DFT-r2SCAN run on rhombohedral Hf5C4O in R-3m finished: cell volume V (hexagonal axes, 30 atoms) = 372.4 Å³
r²SCAN+rVV10 run on monoclinic InNbO4 in P2/c finished: cell volume V = 143.9 Å³, number of atoms in the cell = 12
DFT-r2SCAN run on rhombohedral Mn3Ir8PtB4 in R3m finished: cell volume V (hexagonal axes, 48 atoms) = 601.0 Å³
DFT-r2SCAN run on rhombohedral Y2SbTe in R-3m finished: cell volume V (hexagonal axes, 12 atoms) = 356.5 Å³
DFT-r2SCAN run on Co2GeS4 in I-42m finished: cell volume V (14 atoms) = 282.4 Å³, volume per atom = 20.17 Å³
r²SCAN+SOC run on tetragonal HfTiInGa in P4mm finished: cell volume V (4 atoms) = 73.75 Å³
DFT-HSE06 run on orthorhombic MgHg3S2Se2 in Fmm2 finished: cell volume V = 859.7 Å³, number of atoms in the cell = 32
DFT-r2SCAN run on tetragonal AgAu7In2Sn2 in I4/mmm finished: cell volume V (Z = 2) = 538.8 Å³
DFT-HSE06 run on orthorhombic Pb3O4 in Pbam finished: cell volume V = 244.4 Å³, number of atoms in the cell = 14
revTPSS run on orthorhombic CrCl2 in Pnnm finished: cell volume V = 141.1 Å³, number of formula units Z = 2
DFT-PBEsol run on SiSn in F-43m finished: cell volume V (8 atoms) = 215.2 Å³, volume per atom = 26.89 Å³
DFT-r2SCAN run on Zr4IrRh2Co in Pm finished: cell volume V = 141.5 Å³, number of formula units Z = 1, volume per atom = 17.68 Å³